Calculated properties

Al<sub>2</sub>Au<sub>3</sub>Sc in P6<sub>3</sub>/mmc | r²SCAN | color coordinate L* 81 | a* value -1 | yellowness (b*) 3 | metric chroma C*<sub>ab</sub> 3
C<sub>4</sub>H<sub>4</sub>Br<sub>2</sub>O<sub>4</sub> in P2<sub>1</sub>/c | r²SCAN+rVV10 | ΔE<sub>hull</sub> 145 meV/atom | E<sub>coh</sub> 4.54 eV/atom | crystal density 2.62 g/cm3